DFT results

r²SCAN+rVV10 run on OsPTi in P6̄2m, #189 finished: density = 10.84 g/cm³, energy above competing phases = 18 meV/atom, cohesive energy = 6.61 eV/atom, states at Fermi level = 0.80 per eV per atom
r²SCAN+rVV10 run on BrISr in Pbcm, #57 finished: density = 4.58 g/cm³, energy above competing phases = 26 meV/atom, cohesive energy = 3.81 eV/atom
r²SCAN, from the Fermi surface run on Cd₇Sc in Cmcm, #63 finished: mean plasma frequency = 4.22 eV
r²SCAN+rVV10 run on Cs₂I₇Tl₃ in P4/mmm, #123 finished: formation energy = -0.92 eV per atom